When InSbS [Cm] is calculated with r2SCAN+rVV10, the hole DOS effective mass is 1.4 m₀, the effective valence band density of states (300 K) is 4e+19 cm⁻³ and the energy offset between the first and second valence bands is 0.32 eV.
We ran r2SCAN+rVV10 on NaSbBr4 [C2/c] and found that its hole DOS effective mass is 3.2 m₀, its effective valence band density of states (300 K) is 1.4e+20 cm⁻³ and its energy offset between the first and second valence bands is 0.06 eV.
We ran r2SCAN+U+rVV10 on C6H18N2O10Te2V2 [P21/c] and found that its hole DOS effective mass is 5.2 m₀, its effective valence band density of states (300 K) is 3e+20 cm⁻³ and its energy offset between the first and second valence bands is 0.00 eV.
When CuGe2P3 [Imm2] is calculated with HSE06 + SOC, the hole DOS effective mass is 1.3 m₀ and the effective valence band density of states (300 K) is 3.8e+19 cm⁻³.